At the WC level, orthorhombic Al6AsP5 in C222, #21 shows a unit cell volume of 508.2 Å³ and a number of formula units Z of 2.